DFT results

- Ti4Fe (I4/m): r2SCAN d ln M/d ln V 6.89, incompressibility K 113 GPa
- Nb2WSe2S4 (Cm): r²SCAN+rVV10 d ln M/d ln V 0.73, incompressibility K 39.6 GPa
- FePtSnO6 (P4_2nm): r²SCAN+U d ln M/d ln V 0.21, incompressibility K 214 GPa
- WCrRh6 (P4/mmm): r2SCAN d ln M/d ln V 1.71, incompressibility K 267 GPa
- full-Heusler Mn2VSi: r2SCAN d ln M/d ln V 2.32, incompressibility K 254 GPa
- Ca2Fe2Co3C4 (Fmmm): r2SCAN d ln M/d ln V 5.14, incompressibility K 194 GPa
- TaCo2Zn (Fm-3m): r2SCAN d ln M/d ln V 1.84, incompressibility K 193 GPa
- Y2PdGeSi (C2/m): r2SCAN d ln M/d ln V -0.10, incompressibility K 103 GPa